Simulation summary

HISS gives Ge5Pb3C6 in Cm a calculated band gap of 0.00 eV.
hybrid DFT (HSE06) predicts that the (100) surface of ordered AlSb0.75As0.25 in P-43m (top layer half a plane of Sb, then 2 Al, from the bulk band edges) has a conduction band minimum below the vacuum level of 4.03 eV.